BaSn<sub>2</sub>Bi [Cm]
functional: r2SCAN+rVV10
remark: metallic, and in good metals electrons carry most of the heat
bulk over shear modulus: 2.14
longitudinal sound speed: 2.71 km/s
transverse sound speed: 1.46 km/s
mean sound speed: 1.63 km/s
Debye temperature: 152 K
minimum lattice thermal conductivity: 0.31 W/(m K)

MgIrPdGa [Pmmm]
functional: DFT-r2SCAN
volume: 14.4 Å³/atom

YCo<sub>4</sub>In [F-43m]
functional: DFT-r2SCAN
absorption of a small sphere in water (400 to 700 nm): 16 μm²/μm³
absorption of a small sphere in water (700 to 1350 nm): 5.8 μm²/μm³

RaSb<sub>2</sub>F<sub>12</sub> [C2]
functional: r2SCAN+rVV10 shifted to the HSE06 gap
onset of direct absorption at 1 per μm: 7.60 eV
calculated onset above band gap: 0.14 eV
onset of direct absorption at 10 per μm: 8.12 eV
direct absorption at 589 nm: 0.00 per μm
efficiency of an ideal solar cell 0.5 μm thick by direct absorption: 0.0 %

cubic CaZrO<sub>3</sub>
functional: optB88-vdW
remark: doubtful: the result may have an error that comes from the set-up or the analysis
lowest optical phonon at the zone centre (negative if imaginary): -134.1 cm⁻¹

Zr<sub>6</sub>RhBi [Pm-3]
functional: DFT-r2SCAN
electrons per atom (filled shells, Zr 4d): 3.1
band centre from the Fermi level (filled shells, Zr 4d): -1.38 eV
electrons per atom (filled shells, Rh 4d): 8.2
band centre from the Fermi level (filled shells, Rh 4d): -2.31 eV
electrons per atom (filled shells, Bi 6s): 1.6
band centre from the Fermi level (filled shells, Bi 6s): -11.93 eV

Ba<sub>4</sub>SrLa<sub>3</sub>Te<sub>8</sub> [R-3m]
functional: r2SCAN+rVV10
absorption of a small sphere in water (400 to 700 nm): 3.1 μm²/μm³
absorption of a small sphere in water (700 to 1350 nm): 20 μm²/μm³

amorphous S-Te-Sb (22 at.% Te and 5 at.% Sb, balance S)
functional: r2SCAN with HSE06's shift
remark: a learned potential made the glass
refractive index at 1550 nm: 2.907

In<sub>6</sub>TeO<sub>12</sub> [R-3]
functional: DFT-r2SCAN
density: 7.16 g/cm³
energy above competing phases: 4 meV/atom
cohesive energy: 4.39 eV/atom

InGa3AlP5 [Cm], (010) surface, 5.9 Å film
functional: MS-B86bl
surface electron affinity: 4.70 eV

WPd<sub>3</sub> [P6<sub>3</sub>/mmc]
functional: DFT (LDA)
density of states within about 0.2 eV of the Fermi level: 0.742 states/eV per atom

Cu<sub>2</sub>PtGa [F-43m]
functional: DFT-r2SCAN
volume: 13.2 Å³/atom

RbLuFeS<sub>3</sub> [P2<sub>1</sub>/m]
functional: r2SCAN+rVV10
quadrupole coupling size (Lu): 614 MHz
highest NQR line (Lu): 130 MHz
field gradient Vzz (Fe): 6.04 ×10²¹ V/m²
field gradient's asymmetry (Fe): 0.98

Co<sub>2</sub>AlSi [Fm-3m], (111) facet, top layer a half layer of Co, then Al and, on the other side, top layer a half layer of Co, then Si
functional: DFT-r2SCAN
mean surface energy: 2.31 J/m²
mean tensile surface stress averaged over directions: 3.1 N/m

CaMg<sub>2</sub>WO<sub>6</sub> [R3]
functional: DFT-r2SCAN
remark: signs depend on the cell's orientation
piezoelectric stress coefficient (e11): -0.54 C/m²
piezoelectric stress coefficient (e14): 0.28 C/m²
piezoelectric stress coefficient (e15): -0.54 C/m²
piezoelectric stress coefficient (e22): -0.05 C/m²
piezoelectric stress coefficient (e31): 0.00 C/m²
piezoelectric stress coefficient (e33): 0.19 C/m²

Tl2NdBiS4 [P2/m]
functional: r2SCAN+rVV10
electron density of states mass: 0.36 m_e
effective density of conduction states at 300 K: 5.5e+18 per cm³
distance to the next conduction band: 0.35 eV
hole mass: 0.43 m_e
hole density of states mass: 0.42 m_e
effective density of valence states at 300 K: 6.9e+18 per cm³